crystal; symmetry; theory; remark; result
F1 I3 Rb2 V1; Immm, #71; GGA-PBEsol; -; lowest zone-center optical phonon frequency (negative if imaginary) 30.02 1/cm
Sr3(BH4)3(BO3); Cmc21; r²SCAN + SOC; -; Eg (r2SCAN+SOC) 4.93 eV
Ba2 Cu1 Pt3 Si4; P4̄m2, #115; r²SCAN; -; "barium 5d density of states at the Fermi energy per eV per barium atom 0.57; platinum 5d density of states at the Fermi energy per eV per platinum atom 0.30; copper 3d density of states at the Fermi energy per eV per copper atom 0.20; silicon 3p density of states at the Fermi energy per eV per silicon atom 0.62"
Ca3SnSe4; P4/mmm; GGA-PBEsol; -; "second-order elastic constant C33 121.7 GPa; second-order elastic constant C44 20.72 GPa; ν_VRH 0.250; polycrystalline P-wave velocity 4.622 km/s; S-wave velocity of the polycrystalline material 2.668 km/s; ΘD (elastic) 298.6 K"
As1 I1 Ra2; R3̄m, #166; HSE; -; computed E_gap 1.9 eV
NaBS2; R-3c; diffusion Monte Carlo on cohesion (with LDA's fixed nodes, against r²SCAN+rVV10); -; DMC correction to the cohesive energy -0.16 eV per atom
Ag2 As1 B1 S4; Pmn2₁, #31; HSE; -; computed E_gap 1.9 eV
FeNi on N-terminated diamond(100); -; r²SCAN with HSE06 band edges; this method failed its lab check; "electron barrier height 2.96 eV; hole barrier height 2.34 eV"